crystal, symmetry, functional, remark, result
KBaRuO4, #63, r2SCAN meta-GGA, -, magnetic moment 0.00 μB per formula unit
LuF3, #221, r2SCAN meta-GGA, -, net magnetic moment 0.00 μB/formula unit
Gd2CF2, #164, r2SCAN meta-GGA, other calculations of this phase find no net moment, total magnetic moment 13.98 μB per formula unit
rock-salt NiO, -, AM05, in its own antiferromagnetic order, magnetic moment 0.00 μB per formula unit
Mo4CrW3Mn4Al4, #215, r2SCAN meta-GGA, not the ground state; doubtful, magnetic moment per formula unit 15.80 μB
CoIr, Pnma, r2SCAN meta-GGA, -, total spin moment 2.09 μB per formula unit
NaSr2Si2PN6, P21/c, r2SCAN meta-GGA, -, magnetic moment 0.00 μB/formula unit
WTi5Al2, P-4m2, HSE06 hybrid DFT, another spin order may be lower, net magnetic moment 5.48 μB/formula unit